Computed values

BaMg$_2$Se$_2$S (Cmc2$_1$) by r²SCAN => max. k_t² 14.1 %, d$_{33}$,max 43.8 pC/N, maximum longitudinal piezoelectric stress coefficient e 0.92 C/m2, highest longitudinal piezoelectric g coefficient 284.0 mV m/N, hydrostatic piezoelectric strain constant 4.7 pC/N, orientation-optimized shear piezoelectric coefficient 55.6 pC/N
Ag$_3$(SeO$_4$)Cl (P$\bar{4}$3m) by r²SCAN => max. k_t² 2.2 %, largest e$_{33}$ over all crystal orientations 0.39 C/m2